Simulation summary

According to PBEsol, La2YB10O19 (C2) has an elastic constant C46 of 0.5 GPa.
At the r2SCAN level, orthorhombic Zn5La2Ge (Cmcm) shows an elastic constant C44 of 33.1 GPa, an elastic constant C55 of 54.0 GPa and an elastic constant C66 of 38.0 GPa.
According to r²SCAN+U and HSE06, rhombohedral MoV2TiO6 (R3) has an elastic constant C15 of 32.5 GPa.
At the r2SCAN level, La4CoSi (P-1) shows an elastic constant C45 of -3.7 GPa, an elastic constant C46 of -4.2 GPa and an elastic constant C56 of -0.3 GPa.
According to r²SCAN+U, orthorhombic AlCoMg14O16 (Pmmm) has an elastic constant C44 of 142 GPa, an elastic constant C55 of 143 GPa and an elastic constant C66 of 146 GPa.
According to r2SCAN, monoclinic Al7Zn4Y3 (C2/m) has an elastic constant C46 of -0.4 GPa.
According to r2SCAN, orthorhombic Pd3Rb2S4 (Fmmm) has an elastic constant C11 of 58.6 GPa, an elastic constant C12 of 33.7 GPa, an elastic constant C13 of 11.6 GPa, an elastic constant C22 of 63.3 GPa, an elastic constant C23 of 14.5 GPa and an elastic constant C33 of 27.3 GPa.
At the r²SCAN+rVV10 level, PrAgSb2 (P4/nmm) shows an elastic constant C11 of 126 GPa, an elastic constant C12 of 59.6 GPa, an elastic constant C13 of 48.8 GPa, an elastic constant C33 of 89.5 GPa, an elastic constant C44 of 33.4 GPa and an elastic constant C66 of 54.0 GPa.
According to r2SCAN, orthorhombic ZnCaSrSi3 (Fmmm) has an elastic constant C44 of 40.9 GPa, an elastic constant C55 of 54.4 GPa and an elastic constant C66 of 41.1 GPa.
According to r²SCAN+rVV10, C26H24CoN2O12 (P-1) has an elastic constant C24 of 13.1 GPa, an elastic constant C25 of -2.9 GPa, an elastic constant C26 of 2.8 GPa, an elastic constant C34 of 10.8 GPa, an elastic constant C35 of -6.6 GPa and an elastic constant C36 of 2.5 GPa.
According to r2SCAN, monoclinic Hg2Te2O7 (C2/c) has an elastic constant C46 of 3.6 GPa.
At the r2SCAN level, monoclinic In2AuSr2 (C2/m) shows an elastic constant C11 of 55.8 GPa, an elastic constant C12 of 33.2 GPa, an elastic constant C13 of 27.7 GPa, an elastic constant C22 of 63.6 GPa, an elastic constant C23 of 35.3 GPa and an elastic constant C33 of 63.0 GPa.
According to r2SCAN, monoclinic Cs3In3P4O16 (C2/c) has an elastic constant C44 of 20.4 GPa, an elastic constant C55 of 28.4 GPa, an elastic constant C66 of 26.9 GPa, an elastic constant C15 of 7.8 GPa, an elastic constant C25 of -0.6 GPa and an elastic constant C35 of 2.1 GPa.
According to r2SCAN, β-Cu2V2O7 (C2/c) has an elastic constant C44 of 59.2 GPa, an elastic constant C55 of 37.7 GPa, an elastic constant C66 of 17.6 GPa, an elastic constant C15 of -4.1 GPa, an elastic constant C25 of -12.9 GPa and an elastic constant C35 of -40.9 GPa.
At the r2SCAN level, hexagonal Sn3ZnZr5 (P63/mcm) shows an elastic constant C11 of 226 GPa, an elastic constant C12 of 77.0 GPa, an elastic constant C13 of 54.8 GPa, an elastic constant C33 of 214 GPa and an elastic constant C44 of 69.3 GPa.
At the r2SCAN level, Ba2Ga3Si (Fmmm) shows an elastic constant C44 of 32.6 GPa, an elastic constant C55 of 45.9 GPa and an elastic constant C66 of 32.8 GPa.